| Crystal | Symmetry | Case | Functional | Remark | Result |
|---|---|---|---|---|---|
| orthorhombic TiP2S6 | Fdd2 | holes | r2SCAN + SOC | - | Seebeck coefficient at 300 K (doping 1e+18 per cm³) 672 μV/K; Seebeck coefficient at 300 K (doping 1e+19 per cm³) 473 μV/K; Seebeck coefficient at 300 K (doping 1e+20 per cm³) 277 μV/K; Seebeck coefficient at 300 K (doping 1e+21 per cm³) 89 μV/K |
| orthorhombic NaLiSe | Pnma | electrons as charge carriers | HSE06 + SOC | - | Seebeck coefficient at 300 K (doping 1e+18 per cm³) -314 μV/K; Seebeck coefficient at 300 K (doping 1e+19 per cm³) -136 μV/K; Seebeck coefficient at 300 K (doping 1e+20 per cm³) -36 μV/K |
| rhombohedral CdInSbS | R3m | holes | r2SCAN + SOC | The undoped crystal's own electrons and holes change the coefficient by 10 μV/K or more up to 10¹⁹ per cm³ at 300 K, up to 10¹⁹ at 600 K and up to 10²⁰ at 900 K, and the second set's often at heavier doping and lower temperature too. Those values hang on the gap, and on giving electrons and holes the same relaxation time. r2SCAN usually makes a gap too narrow. HSE06 gives these bands a gap of 0.04 eV | Seebeck coefficient at 300 K (doping 1e+18 per cm³) 58 μV/K; Seebeck coefficient at 300 K (doping 1e+19 per cm³) 123 μV/K; Seebeck coefficient at 300 K (doping 1e+20 per cm³) 57 μV/K |
| orthorhombic PtSnS | Pca21 | electrons as charge carriers | r2SCAN + SOC | The undoped crystal's own electrons and holes change the coefficient by 10 μV/K or more up to 10¹⁹ per cm³ at 900 K, and the second set's often at heavier doping and lower temperature too. Those values hang on the gap, and on giving electrons and holes the same relaxation time. r2SCAN usually makes a gap too narrow. HSE06 gives these bands a gap of 1.03 eV | Seebeck coefficient at 300 K (doping 1e+18 per cm³) -405 μV/K; Seebeck coefficient at 300 K (doping 1e+19 per cm³) -226 μV/K; Seebeck coefficient at 300 K (doping 1e+20 per cm³) -102 μV/K; Seebeck coefficient at 300 K (doping 1e+21 per cm³) -42 μV/K |
| monoclinic Ca2AlSbO6 | P21/c | holes | HSE06 + SOC | - | Seebeck coefficient at 300 K (doping 1e+18 per cm³) 681 μV/K; Seebeck coefficient at 300 K (doping 1e+19 per cm³) 483 μV/K; Seebeck coefficient at 300 K (doping 1e+20 per cm³) 288 μV/K; Seebeck coefficient at 300 K (doping 1e+21 per cm³) 126 μV/K |
| zinc-blende magnesium sulphide | - | electrons as charge carriers | HSE06 + SOC | - | Seebeck coefficient at 300 K (doping 1e+18 per cm³) -324 μV/K; Seebeck coefficient at 300 K (doping 1e+19 per cm³) -144 μV/K; Seebeck coefficient at 300 K (doping 1e+20 per cm³) -44 μV/K |
| IrGeP | Pmn21 | holes | r2SCAN + SOC | The undoped crystal's own electrons and holes change the coefficient by 10 μV/K or more up to 10¹⁸ per cm³ at 300 K, up to 10¹⁹ at 600 K and up to 10²⁰ at 900 K, and the second set's often at heavier doping and lower temperature too. Those values hang on the gap, and on giving electrons and holes the same relaxation time. r2SCAN usually makes a gap too narrow. HSE06 gives these bands a gap of 0.45 eV | Seebeck coefficient at 300 K (doping 1e+18 per cm³) 256 μV/K; Seebeck coefficient at 300 K (doping 1e+19 per cm³) 177 μV/K; Seebeck coefficient at 300 K (doping 1e+20 per cm³) 116 μV/K; Seebeck coefficient at 300 K (doping 1e+21 per cm³) 71 μV/K |
| triclinic CaMgP2O7 (calcium magnesium pyrophosphate) | P-1 | electrons as charge carriers | r2SCAN + SOC | - | Seebeck coefficient at 300 K (doping 1e+18 per cm³) -405 μV/K; Seebeck coefficient at 300 K (doping 1e+19 per cm³) -214 μV/K; Seebeck coefficient at 300 K (doping 1e+20 per cm³) -69 μV/K |
| half-Heusler ZrNiGe | F-43m | holes | HSE06 + SOC | - | Seebeck coefficient at 300 K (doping 1e+18 per cm³) 597 μV/K; Seebeck coefficient at 300 K (doping 1e+19 per cm³) 399 μV/K; Seebeck coefficient at 300 K (doping 1e+20 per cm³) 207 μV/K; Seebeck coefficient at 300 K (doping 1e+21 per cm³) 60 μV/K |
| SrBi2O4 | C2/m | electrons | HSE06 + SOC | - | Seebeck coefficient at 300 K (doping 1e+18 per cm³) -527 μV/K; Seebeck coefficient at 300 K (doping 1e+19 per cm³) -331 μV/K; Seebeck coefficient at 300 K (doping 1e+20 per cm³) -147 μV/K; Seebeck coefficient at 300 K (doping 1e+21 per cm³) -22 μV/K |
| orthorhombic Cs2Te2 | Pbam | holes | r2SCAN + SOC | The undoped crystal's own electrons and holes change the coefficient by 10 μV/K or more up to 10¹⁸ per cm³ at 900 K, and the second set's often at heavier doping and lower temperature too. Those values hang on the gap, and on giving electrons and holes the same relaxation time. r2SCAN usually makes a gap too narrow. HSE06 gives these bands a gap of 1.74 eV | Seebeck coefficient at 300 K (doping 1e+18 per cm³) 511 μV/K; Seebeck coefficient at 300 K (doping 1e+19 per cm³) 316 μV/K; Seebeck coefficient at 300 K (doping 1e+20 per cm³) 146 μV/K; Seebeck coefficient at 300 K (doping 1e+21 per cm³) 75 μV/K |
| orthorhombic tungsten(VI) oxide | Pbcn | electrons as charge carriers | r2SCAN + SOC | - | Seebeck coefficient at 300 K (doping 1e+18 per cm³) -497 μV/K; Seebeck coefficient at 300 K (doping 1e+19 per cm³) -306 μV/K; Seebeck coefficient at 300 K (doping 1e+20 per cm³) -145 μV/K; Seebeck coefficient at 300 K (doping 1e+21 per cm³) -26 μV/K |
| tetragonal ordered Mg0.5Zn0.5Te | P-4m2 | electrons as charge carriers | r2SCAN + SOC | - | Seebeck coefficient at 300 K (doping 1e+18 per cm³) -267 μV/K; Seebeck coefficient at 300 K (doping 1e+19 per cm³) -106 μV/K; Seebeck coefficient at 300 K (doping 1e+20 per cm³) -61 μV/K |
| ZnSc2O4 spinel | - | electrons as charge carriers | r2SCAN + SOC | - | Seebeck coefficient at 300 K (doping 1e+18 per cm³) -399 μV/K; Seebeck coefficient at 300 K (doping 1e+19 per cm³) -209 μV/K; Seebeck coefficient at 300 K (doping 1e+20 per cm³) -67 μV/K |
| CrB-type niobium monoboride | Cmcm | electrons as charge carriers | HSE06 + SOC | - | Seebeck coefficient at 300 K (doping 1e+18 per cm³) -11 μV/K; Seebeck coefficient at 300 K (doping 1e+19 per cm³) -11 μV/K; Seebeck coefficient at 300 K (doping 1e+20 per cm³) -10 μV/K; Seebeck coefficient at 300 K (doping 1e+21 per cm³) -9 μV/K |
| MgHgSe2 | P3m1 | electrons | r2SCAN + SOC | The undoped crystal's own electrons and holes change the coefficient by 10 μV/K or more up to 10¹⁸ per cm³ at 900 K, and the second set's often at heavier doping and lower temperature too. Those values hang on the gap, and on giving electrons and holes the same relaxation time. r2SCAN usually makes a gap too narrow. HSE06 gives these bands a gap of 1.03 eV | Seebeck coefficient at 300 K (doping 1e+18 per cm³) -196 μV/K; Seebeck coefficient at 300 K (doping 1e+19 per cm³) -64 μV/K |